When carbon at the oxygen position (CO) in zinc diselenite [Pbcn] (4c site (0, 0.43, 0.25), in equilibrium with the host's decomposition products) is calculated with r2SCAN with HSE06 band edges (remark: further charges may be stable), the formation energy (charge -2, Fermi level at VBM) is 11.02 eV.
When samarium aluminate perovskite is calculated with harmonic phonons in HSE06 (as a correction to r2SCAN's), the ⟨ω<sub>ph</sub>⟩ (HSE06) is 392.4 cm-1, the E<sub>ZPE</sub> from HSE06 phonons is 73.0 meV atom⁻¹, the wavenumber of the softest cell-doubling phonon with the HSE06 hybrid functional (negative when imaginary) is 77 cm-1 and the highest phonon wavenumber from the HSE06 hybrid functional is 760 cm-1.
We ran HSE on KCaBiCl6 [P-31c] and found that its theoretical direct gap E<sub>g</sub>^dir is 5.30 eV, its theoretical band gap in the presence of spin-orbit coupling is 4.04 eV and its theoretical min. direct gap (incl. SOC) is 4.06 eV.
When CuCoTeO<sub>6</sub> [Pc] is calculated with r2SCAN+U, the E above hull is 52 meV atom⁻¹, the density ρ is 6.39 g/cm^3 and the formation enthalpy with spin-orbit coupling is -0.973 eV/atom.
When the (010) surface of Cu2ZnGeSe2S2 [Fmm2] (ending in ZnGeS2 over Cu2Se2 and, on the other side, ending in Cu2Se2 over ZnGeS2) is calculated with r²SCAN, the averaged surface energy E<sub>surf</sub> is 0.52 J m⁻² and the tensile surface stress averaged over both faces and all in-plane directions is 0.9 N/m.
We ran PET-OMAD-S (machine-learned potential) on Pb<sub>3</sub>S<sub>2</sub>Se [C2/c] and found that its minimum optical phonon frequency ω<sub>min</sub> at the Γ point (imaginary modes negative) is 36.84 cm-1.
We ran r2SCAN + SOC on Zn3Sb2 [C2/m] (remark: The undoped crystal's own electrons and holes change the coefficient by 10 μV/K or more up to 10²⁰ per cm³ at 300 K, up to 10²⁰ at 600 K and up to 10²⁰ at 900 K, and the second set's often at heavier doping and lower temperature too. Those values, of which some even have their sign reversed, hang on the overlap, and on giving electrons and holes the same relaxation time. r2SCAN can close a real gap. HSE06 gives these bands no gap) and found that its intrinsic Seebeck coefficient along the least conductive principal axis at room temperature is 38 μV/K, its intrinsic Seebeck coefficient along the least conductive principal axis at 600 K is 79 μV/K and its intrinsic Seebeck coefficient along the least conductive principal axis at 900 K is 59 μV/K.
We ran r2SCAN+rVV10 on the (0001) surface of AlGeO3 [P-31m] and found that its surface electron affinity χ from a semilocal functional is 2.34 eV and its surface ionization potential (semilocal DFT) is 6.51 eV.
We ran HSE12s on the (10-10) surface of MgZn2O3 [P-3m1] (7.8 Å film) and found that its surface electron affinity (EA) is 4.29 eV.
We ran r²SCAN on Y<sub>6</sub>RuCu<sub>5</sub> [Cmmm] and found that its C<sub>44</sub> is 36.6 GPa, its C<sub>55</sub> is 36.5 GPa and its C<sub>66</sub> is 37.7 GPa.
When Ta<sub>2</sub>NbMoB<sub>4</sub> [Amm2] is calculated with r²SCAN, the K<sub>0</sub> is 299 GPa.
We ran HSE06 + SOC on mobile electrons in Ca<sub>4</sub>GeSi [R-3m] and found that its thermoelectric power (TEP) at 600 K with doping of 1e+18 per cubic centimetre is -564 μV/K, its thermoelectric power (TEP) at 600 K with doping of 1e+19 per cubic centimetre is -368 μV/K, its thermoelectric power (TEP) at 600 K with doping of 1e+20 per cubic centimetre is -183 μV/K and its thermoelectric power (TEP) at 600 K with doping of 1e+21 per cubic centimetre is -61 μV/K.